First-principles data

KLuO₂ (P6₃/mmc); HSE; electron effective mass m*: 0.41 m0
K₂MgSiS₄ (I4̄2m); TASK; electron effective mass m*: 0.73 m0